Computed values

* Pd2ScAg2 in No. 12: PBEsol mean Ag-site bond distance (CN = 14) 2.997 Å